First-principles data

1. Ni7Ag (Fm-3m): HSE (remark: doubtful: the cells may be in different spin or electronic states, so their differences needn't come from the stated change; without LO-TO splitting) highest-frequency Γ mode without LO–TO splitting 288 cm-1
2. CsO3Ta (R-3): HSE (remark: without LO-TO splitting) highest-frequency Γ mode without LO–TO splitting 787 cm-1